Calculated properties

La6Mg23P (Fm-3m)
functional: r2SCAN
rms displacement along one axis at 0 K (La): 0.040 Å
rms displacement along one axis at 0 K (Mg): 0.064 Å
rms displacement along one axis at 0 K (P): 0.054 Å

Ti4Ru3Cu (Pmmm, no. 47), in the unit cell of Ti4Co3Cu
functional: optB88-vdW
density of states within about 0.2 eV of the Fermi level: 0.601 states/eV per atom

VSnO4 (Cmmm, no. 65), superlattice with 1/1 periodicity
functional: TASK
largest spin moment on one atom: 1.140 μB

HgCd3S4 (P-43m, no. 215), V_Hg defect
functional: r²SCAN+rVV10 with HSE06 band edges
remark: further charges may be stable
zero phonon line (electron capture at charge -1): 0.87 eV
relaxation energy (electron capture at charge -1): 0.51 eV
mean phonon energy (electron capture at charge -1): 17 meV
lower bound on the Huang Rhys factor (electron capture at charge -1): 30.0
classical barrier to nonradiative capture (electron capture at charge -1): 0.06 eV

NaGdTe4 (P4/nbm, no. 125)
functional: r²SCAN+rVV10
electron mass (in the ab plane): 0.51 m_e
electron mass (along c): 15 m_e

Y8Pd2Au (C2/m, no. 12)
functional: r2SCAN
log moment slope with log volume: 0.62
hydrostatic bulk modulus: 56.2 GPa

CaLa2InN (P4/mmm, no. 123), in the unit cell of SrLa2InN
functional: r2SCAN
mean distance to the nearest neighbour: 2.793 Å
mean distance from the Ca site to its 2 nearest neighbours: 2.626 Å

CsRb2KBr4 (P2/m, no. 10)
functional: r²SCAN+rVV10
electrons per atom (filled shells, Br 4p): 5.8
band centre from the valence band top (filled shells, Br 4p): -0.41 eV